First-principles data

1. MnFeO(BO3) (Pnma): r²SCAN+U shear modulus 58.7 GPa, tensile modulus 156 GPa, Poisson's coefficient ν 0.33, D_calc 4.32 g cm⁻³, bulk modulus under hydrostatic loading 150 GPa, elastic anisotropy index Aᵁ 0.53
2. CrB-type ScSi (Cmcm): r²SCAN shear modulus 76 GPa, tensile modulus 185 GPa
3. LaZrNbN3 (P21/m): r²SCAN shear modulus 117 GPa, tensile modulus 298 GPa, Poisson's coefficient ν 0.27, D_calc 7.53 g cm⁻³, bulk modulus under hydrostatic loading 217 GPa, elastic anisotropy index Aᵁ 0.25
4. CeS2Br2 (C2/m): r²SCAN+rVV10 shear modulus 7.6 GPa, tensile modulus 19.5 GPa, Poisson's coefficient ν 0.29, D_calc 4.04 g cm⁻³, bulk modulus under hydrostatic loading 13.7 GPa, elastic anisotropy index Aᵁ 1.8
5. Pd2Pt3Zn3 (Immm): r²SCAN shear modulus 56.5 GPa, tensile modulus 154 GPa, Poisson's coefficient ν 0.37, D_calc 14.3 g cm⁻³, bulk modulus under hydrostatic loading 190 GPa, elastic anisotropy index Aᵁ 1.1
6. AuPS4 (P-1): r²SCAN+rVV10 shear modulus 8.0 GPa, tensile modulus 20.3 GPa, Poisson's coefficient ν 0.28, D_calc 3.86 g cm⁻³, bulk modulus under hydrostatic loading 9.1 GPa, elastic anisotropy index Aᵁ 19
7. Pd48AsP15 (Cm): r²SCAN shear modulus 34 GPa, tensile modulus 96 GPa
8. Cr2Ni6Pd (C2/m): r²SCAN shear modulus 91.0 GPa, tensile modulus 235 GPa, Poisson's coefficient ν 0.29, D_calc 9.05 g cm⁻³, bulk modulus under hydrostatic loading 189 GPa, elastic anisotropy index Aᵁ 0.95
9. FeTaO4 (P2/c): r²SCAN+U shear modulus 89.3 GPa, tensile modulus 235 GPa, Poisson's coefficient ν 0.31, D_calc 7.61 g cm⁻³, bulk modulus under hydrostatic loading 209 GPa, elastic anisotropy index Aᵁ 0.22
10. Zr4SnS8 (R-3m): r²SCAN shear modulus 30.2 GPa, tensile modulus 73.4 GPa, Poisson's coefficient ν 0.21, D_calc 3.91 g cm⁻³, bulk modulus under hydrostatic loading 38.7 GPa, elastic anisotropy index Aᵁ 1.5
11. RbClO2 (Cmcm): r²SCAN shear modulus 8.5 GPa, tensile modulus 22.5 GPa, Poisson's coefficient ν 0.32, D_calc 3.17 g cm⁻³, bulk modulus under hydrostatic loading 19.1 GPa, elastic anisotropy index Aᵁ 0.78
12. MgHg2Se3 (Imm2): r²SCAN+rVV10 shear modulus 14 GPa, tensile modulus 38 GPa
13. C11H13N2O5PZn (P21): r²SCAN+rVV10 shear modulus 7.6 GPa, tensile modulus 20.1 GPa, Poisson's coefficient ν 0.32, D_calc 1.84 g cm⁻³, bulk modulus under hydrostatic loading 18.4 GPa, elastic anisotropy index Aᵁ 4.5
14. TiW3 (P4/mmm): r²SCAN shear modulus 75.2 GPa, tensile modulus 206 GPa, Poisson's coefficient ν 0.37, D_calc 15.8 g cm⁻³, bulk modulus under hydrostatic loading 261 GPa, elastic anisotropy index Aᵁ 0.09
15. Ga2Te2S (Cc): r²SCAN+rVV10 shear modulus 20.3 GPa, tensile modulus 49.7 GPa, Poisson's coefficient ν 0.23, D_calc 4.97 g cm⁻³, bulk modulus under hydrostatic loading 29.5 GPa, elastic anisotropy index Aᵁ 0.56
16. HfPtSi2 (Cmcm): r²SCAN shear modulus 79.1 GPa, tensile modulus 206 GPa, Poisson's coefficient ν 0.30, D_calc 11.1 g cm⁻³, bulk modulus under hydrostatic loading 172 GPa, elastic anisotropy index Aᵁ 0.21
17. V2GeN (P63/mmc): r²SCAN shear modulus 84 GPa, tensile modulus 215 GPa
18. Mg2PdBi (P4/mmm): r²SCAN shear modulus 12.8 GPa, tensile modulus 35.8 GPa, Poisson's coefficient ν 0.40, D_calc 7.17 g cm⁻³, bulk modulus under hydrostatic loading 58.4 GPa, elastic anisotropy index Aᵁ 1.3
19. LaY3As4 (Cmmm): r²SCAN+rVV10 shear modulus 53.8 GPa, tensile modulus 132 GPa, Poisson's coefficient ν 0.23, D_calc 5.70 g cm⁻³, bulk modulus under hydrostatic loading 80.0 GPa, elastic anisotropy index Aᵁ 0.59
20. Ba4Pd3Ge (Pmm2): r²SCAN shear modulus 9.8 GPa, tensile modulus 26.4 GPa, Poisson's coefficient ν 0.35, D_calc 6.15 g cm⁻³, bulk modulus under hydrostatic loading 28.4 GPa, elastic anisotropy index Aᵁ 0.91
21. Sr2Ir3ZnSi4 (P-4m2): r²SCAN shear modulus 41.4 GPa, tensile modulus 112 GPa, Poisson's coefficient ν 0.36, D_calc 8.63 g cm⁻³, bulk modulus under hydrostatic loading 130 GPa, elastic anisotropy index Aᵁ 0.80
22. chalcopyrite-type BeSiP2: r²SCAN shear modulus 76 GPa, tensile modulus 183 GPa
23. YZn3 (Pmmn): r²SCAN shear modulus 41.8 GPa, tensile modulus 107 GPa, Poisson's coefficient ν 0.28, D_calc 6.42 g cm⁻³, bulk modulus under hydrostatic loading 79.9 GPa, elastic anisotropy index Aᵁ 0.96
24. Sr2BiVO6 (Cmc21): r²SCAN shear modulus 25.9 GPa, tensile modulus 67.8 GPa, Poisson's coefficient ν 0.31, D_calc 5.33 g cm⁻³, bulk modulus under hydrostatic loading 53.5 GPa, elastic anisotropy index Aᵁ 1.3